Computed values

Formula & Symmetry & Theory & Conduction-band effective mass [m_0] \\
\hline
NaBaAs & P4/nmm & r2SCAN & 0.35 \\